When Na2LiS3H3 (#8) is calculated with r2SCAN+rVV10, the mean electron mass is 0.50 electron masses.
We ran revPBE+D3(BJ) on a nanosheet of ordered GaSe0.5S0.5 and found that its lowest optical phonon at the zone centre (negative if imaginary) is 56.05 cm⁻¹.
When sodium iodate (#62) (temperature: 300) is calculated with Boltzmann equation in PET-MAD, on a structure that the potential relaxed and DFT didn't, the share of the lattice thermal conductivity that is tunnelling between modes at 300 K by the Boltzmann equation in a learned potential is 16 %, the share of the heat-carrying phonons' scattering that is by four-phonon collisions at 300 K by the Boltzmann equation in a learned potential is 10 % and the free path beyond which half of the heat is carried at 300 K by the Boltzmann equation in a learned potential is 7.1 nm.
We ran r2SCAN+D4 on NbNTeO7 (#5) and found that its net moment is 0.00 μB per atom.
When AlOI (Pmmn) is calculated with r2SCAN+rVV10, the density is 4.93 g/cm³, the energy above competing phases is 201 meV/atom and the cohesive energy is 4.68 eV/atom.
We ran GGA-PBE on TbMg9 (R-3m) (no spin) and found that its volume is 24.0 Å³ per atom.
We ran r²SCAN on PtRu2 (#164) and found that its resistivity from phonons at 300 K (in the basal plane) is 8.500 μΩ cm, its resistivity from phonons at 300 K (along c) is 16.44 μΩ cm, its electron-phonon coupling constant λ is 0.563 and its electrons' mean free path at 300 K is 5.504 nm.
We ran GGA-PBE on Pt3Mg (#221) and found that its density is 16.28 g/cm³, its energy above competing phases is -58 meV/atom, its cohesive energy is 5.11 eV/atom and its states at Fermi level is 1.03 per eV per atom.
When FeMnTa (#74) (double counting: fixed, kelvin: 600) is calculated with PBEsol+DMFT at 600 K with a fixed double counting, paramagnetic, the paramagnet's gap by DMFT is 0.0 eV, the mass enhancement by DMFT is 1.8, the electronic heat capacity coefficient γ by DMFT, per formula unit is 17.7 mJ/(mol K²), the paramagnet's largest lasting local moment along one axis by DMFT is 0.9 μB and the largest instantaneous local moment along one axis by DMFT is 2.24 μB.
We ran r²SCAN on Zr3NbMo2N6 (Cm) and found that its volume is 11.5 Å³ per atom.
We ran LDA on bcc rubidium (external pressure of 6 GPa) and found that its density of states within about 0.2 eV of the Fermi level is 0.925 states/eV per atom, its mean Fermi velocity is 5.481 10⁵ m/s, its shear modulus (Hill average) is 3.22 GPa, its Young's modulus (Hill average) is 9.17 GPa, its elastic constant C11 is 20.83 GPa and its elastic constant C12 is 19.12 GPa. Experimentally, Rb (Im-3m) at ambient pressure has a C11 of 2.96 GPa (single crystal, 298 K). Experimentally, Rb (bcc, Im-3m) at ambient pressure has a shear modulus of 0.91 GPa (298 K, annealed), a Young's modulus of 2.35 GPa (300 K, annealed) and a C12 of 2.44 GPa.
We ran LDA on TaSeS (#186) and found that its volume is 19.1 Å³ per atom.
We ran r²SCAN on ordered Cs0.5Rb0.5F (#59) and found that its density is 4.37 g/cm³, its energy above competing phases is 18 meV/atom and its cohesive energy is 3.64 eV/atom.
We ran PET-OMAD-S (machine-learned potential) on ordered Ta0.5Nb0.5Al3 (#65) and found that its transverse speed of sound in a polycrystal is 3.859 km/s and its elastic Debye temperature is 508.1 K.
When Sn3Au (#221) is calculated with GGA-PBEsol, the lowest optical phonon at the zone centre (negative if imaginary) is 14.52 cm⁻¹.
We ran SCAN on GaAl2PAs2 (P3m1) (remark: doubtful: it includes the strain energy of another functional's geometry) and found that its energy of formation is -0.57 eV per atom.